Computed values

compound; space group; theory; remark; result
SrAu₂SiSe₄; C222₁; r2SCAN+rVV10; -; "cell volume 806.4 Å³; number of formula units Z 4"
UWB4; Cmmm; DFT-r2SCAN; -; "cell volume (Z = 4) 253.9 Å³; volume per atom 10.58 Å³"
HgVTeO₆; C2/c; DFT-r2SCAN; -; "cell volume 478.4 Å³; number of atoms in the cell 36"
ScTe₂; Immm; DFT-PBEsol; -; "cell volume 311.1 Å³; number of atoms in the cell 12; volume per atom 25.93 Å³"
Ta5Mo; P4/mmm; r2SCAN+rVV10; -; cell volume (Z = 1) 104.4 Å³
NiVF₆; R3̄; SevenNet-l3i5 (machine-learned potential); not the ground state; "cell volume (hexagonal axes) 328.5 Å³; number of formula units Z 3"
MnFeNi2; P4mm; DFT-PBE; -; "cell volume 44.00 Å³; number of formula units Z 1"
AgZnGaS₃; Cm; DFT-r2SCAN; -; "cell volume (12 atoms) 250.7 Å³; volume per atom 20.89 Å³"
AlGa3S4F4; P3m1; r2SCAN+D3(BJ); -; "cell volume 229.0 Å³; number of atoms in the cell 12; volume per atom 19.08 Å³"
CH8AsN3O4; P21/c; r2SCAN+D3(BJ)-ATM; -; "cell volume 623.0 Å³; number of atoms in the cell 68; volume per atom 9.162 Å³"
Ge₂SnS₄; C2/m; PET-OMAD-S (machine-learned potential); -; "cell volume 300.6 Å³; number of formula units Z 2; volume per atom 21.47 Å³"
ErFe6Ge6; P6/mmm; DFT-PBE; -; cell volume (13 atoms) 182.5 Å³
fcc palladium; -; DFT-r2SCAN; -; "cell volume 60.27 Å³; number of atoms in the cell 4"
Heusler Ni2HfAl; Fm-3m; DFT-r2SCAN; -; cell volume (16 atoms) 220.6 Å³
lithium orthotellurate (Li₆TeO₆); R3̄; PET-MAD-S 1.6 (machine-learned potential); -; "cell volume (hexagonal axes) 383.4 Å³; number of formula units Z 3"
BiSF; P6₃mc; rev-vdW-DF2; -; "cell volume 129.6 Å³; number of atoms in the cell 6"
Li₂TaNbP₂F₂; P6̄m2; DFT-PBEsol; -; "cell volume (24 atoms) 318.3 Å³; volume per atom 13.26 Å³"
Zr₂Co₂Ag; P4/mbm; PET-OMat-S (machine-learned potential); -; "cell volume 164.7 Å³; number of formula units Z 2"
sodium tantalum oxide (NaTaO₃); Cmmm; DFT-HSE06; -; "cell volume (Z = 4) 256.6 Å³; volume per atom 12.83 Å³"
SC16 aluminium arsenide; -; LAK; -; cell volume (Z = 8) 350.0 Å³
PbBrCl; Pnma; rev-vdW-DF2; -; "cell volume (12 atoms) 329.5 Å³; volume per atom 27.46 Å³"
Ti₅CuAl₄; P4/m; DFT-r2SCAN; -; "cell volume 157.5 Å³; number of atoms in the cell 10; volume per atom 15.75 Å³"
K₃TaTe₄; I4̄3m; DFT (LDA); -; "cell volume 556.7 Å³; number of formula units Z 2"
Co₃ZnC; Pm3̄m; DFT-PBE; -; "cell volume 51.95 Å³; number of atoms in the cell 5; volume per atom 10.39 Å³"
InGaAl2Sb4; P-4m2; DFT-PBEsol; -; "cell volume 243.0 Å³; number of atoms in the cell 8"
ZrTiC2; Pmmn; PET-OMAD-S (machine-learned potential); doubtful: it relaxed to a cell whose proportions differ from the given one's by over 8%; "cell volume 89.00 Å³; number of formula units Z 2"
Ir₃Co₄; I4/mmm; DFT-PBEsol; -; cell volume (Z = 2) 169.0 Å³
A-type lutetium(III) oxide; P3̄m1; WC; -; cell volume (Z = 1) 60.23 Å³
MoPd₄; R3̄m; optB86b-vdW; -; "cell volume (hexagonal axes) 224.4 Å³; number of atoms in the cell 15; volume per atom 14.96 Å³"
CaAuLi₃; I4mm; HSE12+SOC; -; cell volume (10 atoms) 230.1 Å³
theta-aluminium oxide; -; DFT-r2SCAN; -; cell volume (20 atoms) 187.0 Å³
rutile stannic oxide; -; DFT-PBE; -; "cell volume (Z = 2) 75.85 Å³; volume per atom 12.64 Å³"